Sr$_2$Ir$_2$Al (space group Immm) was studied in r²SCAN (remark: metallic, and in good metals electrons carry most of the heat), where its ratio of bulk to shear moduli (K/G) equals 2.23, its P-wave velocity V$_P$ equals 3.97 km/s, its v$_t$ equals 2.11 km/s, its mean sound speed equals 2.35 km/s, its Θ$_D$ equals 247 K and its amorphous limit of the lattice thermal conductivity equals 0.57 W/m-K.
Within HSE06, MgRuGa (space group Cmcm) is found to have a minimum optical phonon frequency ω$_{min}$ at the Γ point (imaginary modes negative) of 99.51 cm-1.
chalcopyrite CdGeP2 (space group I-42d) was studied in HSE06 with spin–orbit coupling, where its 900 K conductivity-to-relaxation-time ratio (undoped) equals 0.00011 ×10¹⁸ per Ω m s.
Within PBEsol, Ag substituting for Cu in V5Cu (space group C2/m) (1 in 4) is found to have a mean density of states in a window of roughly ±0.4 eV centred on E$_F$ of 1.148 states/eV per atom.
CaGeSeO$_6$ (space group P312) was studied in r2SCAN shifted to the HSE06 gap, where its static refractive index n(0) equals 1.82, its optical dielectric constant equals 3.33, its n(589 nm) equals 1.85, its optical birefringence (λ → ∞) equals 0.054, its birefringence at 589 nm equals 0.058 and its Abbe number (ν$_d$) equals 50.
A freestanding sheet of SnGeS$_4$ was studied in HSE06, where its theoretical E$_g$^dir equals 2.057 eV.
SnPb2O6 (space group C2/m) was studied in HSE06, where its CBM effective mass equals 0.22 m_e.
Within r²SCAN, La$_4$Ga$_3$Ge (space group Pmm2) is found to have a zz component of the Ge electric-field-gradient tensor in its principal axis system of -6.30 ×10²¹ V/m², an electric field gradient asymmetry η at the germanium nucleus of 0.72, a magnitude of the Ge quadrupole coupling constant of 29.9 MHz and a highest-frequency Ge NQR line of 4.76 MHz.